First-principles data

Fr3OsO4 (I4/mmm, no. 139); r2SCAN shifted to the HSE06 gap; ordinary refractive index at 589 nm 1.99; refractive index n in the crystallographic c direction at λ = 589 nm 1.77
NbS2F2 (P-1, no. 2); r2SCAN+rVV10 shifted to the HSE06 gap; refractive index n for 589 nm light polarised at 54° to the c axis 2.39; refractive index for 589 nm light polarised at an angle of 30° to the a-axis 2.43; refractive index for 589 nm light polarised at an angle of 29° to the b-axis 2.63
BaCu2F8 (C2); r2SCAN shifted to the HSE06 gap; index of refraction for a-polarized light (589 nm) 1.75; index of refraction for b-polarized light (589 nm) 1.77; RI (λ = 589 nm, ⊥ ab plane) 1.92
CsBeAuS2 (Cmme, no. 67); r2SCAN+rVV10 shifted to the HSE06 gap; index of refraction for a-polarized light (589 nm) 3.54; index of refraction for b-polarized light (589 nm) 2.21; refractive index n in the crystallographic c direction at λ = 589 nm 2.59
K2Na(NH2)3 (P42/m); r2SCAN shifted to the HSE06 gap; ordinary refractive index at 589 nm 1.59; refractive index n in the crystallographic c direction at λ = 589 nm 1.58
rhombohedral chromium tribromide; r2SCAN+U+rVV10 shifted to the HSE06 gap; ordinary refractive index at 589 nm 2.36; refractive index n in the crystallographic c direction at λ = 589 nm 2.24
C7H9N (Fdd2, no. 43); r2SCAN+rVV10 shifted to the HSE06 gap; index of refraction for a-polarized light (589 nm) 1.53; index of refraction for b-polarized light (589 nm) 1.83; refractive index n in the crystallographic c direction at λ = 589 nm 1.81
Sr2AcAlO5 (I4/mcm, no. 140); r2SCAN shifted to the HSE06 gap; ordinary refractive index at 589 nm 1.90; refractive index n in the crystallographic c direction at λ = 589 nm 1.91
RbZnBrCl2 (P21/m); r2SCAN+rVV10 shifted to the HSE06 gap; index of refraction for b-polarized light (589 nm) 1.68; refractive index n for 589 nm light polarised at 7° to the c axis 1.69; refractive index at 589 nm nearly normal to the bc plane 1.74
RuBi4I2 (I4/m, no. 87); r2SCAN+rVV10 shifted to the HSE06 gap; ordinary refractive index at 589 nm 3.59; refractive index n in the crystallographic c direction at λ = 589 nm 4.04
Ba6AsSe3S2 (C2/m, no. 12); r2SCAN+rVV10 shifted to the HSE06 gap; refractive index n for 589 nm light polarised at 4° to the c axis 2.30; index of refraction for b-polarized light (589 nm) 2.47; refractive index at 589 nm nearly normal to the bc plane 2.48
BaCaFe4O7 (Cc, no. 9); r2SCAN+U shifted to the HSE06 gap; refractive index n in the crystallographic c direction at λ = 589 nm 2.11; index of refraction for b-polarized light (589 nm) 2.14; index of refraction for a-polarized light (589 nm) 2.17
Sr2H3I (P-3m1); r2SCAN shifted to the HSE06 gap; ordinary refractive index at 589 nm 2.12; refractive index n in the crystallographic c direction at λ = 589 nm 2.09
germanium diarsenide (Pbam, no. 55); r2SCAN+rVV10 shifted to the HSE06 gap; index of refraction for a-polarized light (589 nm) 4.01; index of refraction for b-polarized light (589 nm) 4.22; refractive index n in the crystallographic c direction at λ = 589 nm 4.43
Sr6Cu(CN2)2N3 (P21/c); r2SCAN shifted to the HSE06 gap; refractive index n for 589 nm light polarised at 39° to the c axis 2.15; refractive index for 589 nm light polarised at an angle of 41° to the a-axis 2.28; index of refraction for b-polarized light (589 nm) 2.56
K2(ClF4)(HF2) (P-1, no. 2); r2SCAN shifted to the HSE06 gap; refractive index for 589 nm light polarised at an angle of 34° to the b-axis 1.36; refractive index for 589 nm light polarised at an angle of 32° to the a-axis 1.65; refractive index n for 589 nm light polarised at 36° to the c axis 1.66
Ba6Ni5O15 (R32, no. 155); r2SCAN+U shifted to the HSE06 gap; ordinary refractive index at 589 nm 2.41; refractive index n in the crystallographic c direction at λ = 589 nm 2.68
KTl2F8 (C2/m, no. 12); r2SCAN shifted to the HSE06 gap; index of refraction for b-polarized light (589 nm) 1.63; refractive index for 589 nm light polarised at an angle of 41° to the a-axis 1.64; refractive index n for 589 nm light polarised at 35° to the c axis 1.90
strontium magnesium tungstate (I4/m, no. 87); r2SCAN shifted to the HSE06 gap; ordinary refractive index at 589 nm 2.09; refractive index n in the crystallographic c direction at λ = 589 nm 2.10
disulfur dibromide (Aea2, no. 41); r2SCAN+rVV10 shifted to the HSE06 gap; index of refraction for a-polarized light (589 nm) 2.90; index of refraction for b-polarized light (589 nm) 2.08; refractive index n in the crystallographic c direction at λ = 589 nm 2.35
AgTa3O8 (P21/c, no. 14); r2SCAN shifted to the HSE06 gap; refractive index for 589 nm light polarised at an angle of 39° to the a-axis 2.19; index of refraction for b-polarized light (589 nm) 2.25; refractive index n for 589 nm light polarised at 22° to the c axis 2.28
potassium tungstate (C2/m, no. 12); r2SCAN shifted to the HSE06 gap; refractive index approximately perpendicular to (001) at a wavelength of 589 nm 1.72; index of refraction for b-polarized light (589 nm) 1.73; refractive index for 589 nm light polarised at an angle of 10° to the a-axis 1.74
Li2NiP2O7 (P21, no. 4); r2SCAN+U shifted to the HSE06 gap; refractive index approximately perpendicular to (001) at a wavelength of 589 nm 1.61; index of refraction for b-polarized light (589 nm) 1.62; refractive index for 589 nm light polarised at an angle of 10° to the a-axis 1.62
manganese thiogallate (P-42m, no. 111); r2SCAN shifted to the HSE06 gap; ordinary refractive index at 589 nm 2.39; refractive index n in the crystallographic c direction at λ = 589 nm 2.45
TlFeI3 (Pnma); r2SCAN+U+rVV10 shifted to the HSE06 gap; index of refraction for a-polarized light (589 nm) 2.48; index of refraction for b-polarized light (589 nm) 2.45; refractive index n in the crystallographic c direction at λ = 589 nm 2.52
NiPtHfO6 (P42nm); r2SCAN+U shifted to the HSE06 gap; ordinary refractive index at 589 nm 1.40; refractive index n in the crystallographic c direction at λ = 589 nm 1.66
Cs3Lu2Cl9 (R-3c); r2SCAN+rVV10 shifted to the HSE06 gap; ordinary refractive index at 589 nm 1.75; refractive index n in the crystallographic c direction at λ = 589 nm 1.73
CsThSe2Cl (P21/m); r2SCAN+rVV10 shifted to the HSE06 gap; refractive index for 589 nm light polarised at an angle of 3° to the a-axis 2.06; refractive index approximately perpendicular to (001) at a wavelength of 589 nm 2.18; index of refraction for b-polarized light (589 nm) 2.36
C15H17NO (P21, no. 4); r2SCAN+rVV10 shifted to the HSE06 gap; index of refraction for b-polarized light (589 nm) 1.66; refractive index approximately perpendicular to (001) at a wavelength of 589 nm 1.73; refractive index for 589 nm light polarised at an angle of 6° to the a-axis 1.80
Cr(BF4)2 (C2/c, no. 15); r2SCAN+U shifted to the HSE06 gap; refractive index n for 589 nm light polarised at 25° to the c axis 1.36; index of refraction for b-polarized light (589 nm) 1.37; refractive index for 589 nm light polarised at an angle of 47° to the a-axis 1.38
NaMnF4 (P21/c, no. 14); r2SCAN+U shifted to the HSE06 gap; refractive index approximately perpendicular to (001) at a wavelength of 589 nm 1.51; index of refraction for b-polarized light (589 nm) 1.53; refractive index for 589 nm light polarised at an angle of 10° to the a-axis 1.56
ZnRhPuO6 (P-31c, no. 163); r2SCAN shifted to the HSE06 gap; ordinary refractive index at 589 nm 3.69; refractive index n in the crystallographic c direction at λ = 589 nm 3.05